With HSE06 + spin-orbit coupling, we obtain for holes in BaSb₂F₁₂ (P1̄) (remark: The holes are so heavy that they may hop rather than move in bands, which the calculation assumes) a (S²σ/τ)_max at T = 300 K of 6.1 ×10¹⁰ W/(m K² s).
With r2SCAN+rVV10 with HSE06 band edges, we obtain for a cubic Pd₁₃Te₃(100)/cubic AlP(100) stack (remark: this method failed a lab check: a barrier's change between two metals on one substrate) an n-type SBH of 0.94 eV and a p-type SBH of 1.33 eV.
With HSE06, we obtain for substitutional Re on the W site (Re_{W}) in a-WO (atomic ratio W:O = 25:75) (remark: this method failed its lab check; a learned potential made the glass; the carrier often lies away from the defect) a standard deviation of the (-1/-2) charge transition level above the VBM across sites of 0.22 eV, a standard deviation of the (-2/-3) charge transition level above the VBM across sites of 0.16 eV and a standard deviation of the (0/-2) charge transition level above the VBM across sites of 0.26 eV.
Calculations on HgAsS₂Br (P2₁/m) with r2SCAN+rVV10 yield an electron effective mass mn* (density of states) of 1.5 m₀, an effective DOS Nc (T = 300 K) of 4.7e+19 cm⁻³, an energy offset of the second conduction band from the first of 1.08 eV, a mh* of 0.30 m₀, a hole density-of-states effective mass of 2.8 m₀ and an effective density of states in the valence band at 300 K of 1.2e+20 cm⁻³.
Calculations on the strontium calcium ruthenium silicide SrCaRu₂Si₄ (Pm) with r2SCAN yield a real permittivity ε′ at 633 nm of 4.9 and an absorptive part ε2 of the complex permittivity for 633 nm light of 12.
Calculations on intermetallic HfRu₆Ga₅ (Cmmm) with r2SCAN yield a volume of 14.0 Å3/atom.
With r2SCAN, we obtain for LaAg₃P₂S₈ (C2/c) an energy above hull (E_hull) of 12 meV/atom, a cohesive energy (E_coh) of 3.78 eV per atom and a density of 4.00 g/cm3.
With PBEsol, we obtain for SrRh₂B₂N (I4/mmm) a volume of 12.3 Å3/atom.
With HSE06, we obtain for the bismuth zinc oxide Bi₂ZnO₅ (Pbca) a calculated band-gap energy of 1.40 eV.
With r2SCAN, we obtain for Zr₈C₃ON₄ (R3̄m) a Zr 4d orbital occupancy per atom of 2.6, a mean energy of the filled zirconium 4d states measured from the Fermi level of -4.05 eV, a C 2p orbital occupancy per atom of 3.3, a mean energy of the filled carbon 2p states measured from the Fermi level of -3.59 eV, an O 2p orbital occupancy per atom of 4.9 and a mean energy of the filled oxygen 2p states measured from the Fermi level of -6.76 eV.
Calculations on SrRh2(SeO3)4 (P2/m) with r2SCAN yield a root-mean-square displacement of Sr along one axis at 0 K of 0.042 Å, a root-mean-square displacement of Rh along one axis at 0 K of 0.032 Å, a root-mean-square displacement of Se along one axis at 0 K of 0.037 Å and a root-mean-square displacement of O along one axis at 0 K of 0.060 Å.
Calculations on the europium scandium niobium oxide Eu₂ScNbO₇ (Imma) with r2SCAN yield a Nb quadrupolar coupling constant CQ (absolute value) of 98.8 MHz and a maximum niobium nuclear quadrupole resonance (NQR) frequency of 16.3 MHz.
With r2SCAN + spin-orbit coupling, we obtain for conduction electrons in barium lanthanum silver oxide BaLaAgO₃ (P2₁/m) a (S²σ/τ)_max at T = 300 K of 8.0 ×10¹⁰ W/(m K² s), a (S²σ/τ)_max at T = 600 K of 20 ×10¹⁰ W/(m K² s) and a (S²σ/τ)_max at T = 900 K of 28 ×10¹⁰ W/(m K² s).
With r2SCAN+U, we obtain for the manganese hafnium vanadium oxide MnHfV₂O₆ (P1) an elastic constant C45 of 0.2 GPa, an elastic constant C46 of 2.3 GPa and an elastic constant C56 of -2.0 GPa.
Calculations on the rubidium bismuth osmium oxide RbBiOsO₆ (P312) with r2SCAN yield a hole effective mass mh* in the (001) plane of 0.85 m₀.
Calculations on the barium zinc manganese selenide BaZnMnSe₃ (Cmcm) with r2SCAN+rVV10 yield a bulk-to-shear modulus ratio of 1.97, a longitudinal wave speed cL of 3.77 km/s, a vt of 2.08 km/s, an average sound speed v_avg of 2.32 km/s, a T_Debye of 237 K and a κL,min of 0.52 W/(m K).
Calculations on the zinc telluride ZnTe (F4̄3m) (+0.5% [111] uniaxial strain) with PET-OMat-S (machine-learned potential) yield an energy relative to the unstrained structure of 0.166 meV/atom and an axial stress under uniaxial loading (tensile positive) of 0.339 GPa.
Calculations on a substitutional Si impurity (Al or Ga site) at the AlAs/GaAs(001) interface (1.56×10¹⁴ atoms/cm²) with r2SCAN yield an E_rel (Ga site, GaAs interior, main interface site = 0) of -0.02 eV, an E(Ga site, 8th atomic layer of GaAs) − E(main interface site) of -0.02 eV, a ΔE vs. main interface site (Ga site, GaAs atomic layer 4) of 0.01 eV, a dopant energy on the Ga lattice site in the second GaAs atomic layer from the interface, relative to the primary interface site of 0.00 eV, an E(Al site, 1st atomic layer of AlAs) − E(main interface site) of 0.02 eV and an E_rel (Al site, AlAs interior, main interface site = 0) of 0.03 eV.
Calculations on the tantalum niobium phosphide Ta₂NbP (Cmcm) with PBEsol yield a minimum optical phonon frequency ω_min at the Γ point (imaginary modes negative) of 83.08 cm^-1.
Calculations on the barium copper scandium sulfide BaCuScS₃ (Cmcm) with r2SCAN yield a Fröhlich binding energy for holes of 55 meV and an electron polaron binding energy (Fröhlich model) of 53 meV.
Calculations on the random-alloy phase of CdTe₀.₃₇₁Se₀.₆₂₉ (F4̄3m) with HSE06 yield a calculated band gap with SOC of 1.25 eV, a calculated bowing constant of the band gap of 0.50 eV and a bowing parameter b (with SOC) of 0.55 eV.
Calculations on substitutional O on the P site (O_{P}) in Cd₂GeP₄ (Pnma) (direct coordinates 0.1 0.25 0.96, Wyckoff symbol 4c) with r2SCAN with HSE06 band edges yield an ε(0/+) − Ev of 0.69 eV, an Ec − ε(0/+) of 0.57 eV, an ε(-/0) − Ev of 0.80 eV and an Ec − ε(-/0) of 0.47 eV.
Calculations on Sr4Ti4O11 (Amm2) with r2SCAN+U (remark: has imaginary modes; may be too low, without LO-TO splitting) yield a maximum phonon frequency of 736 cm^-1.
Calculations on CuFeBr2Cl2 (P1) with r2SCAN+U+rVV10 yield a splitting between the top valence band and the next same-spin band of 0.01 eV.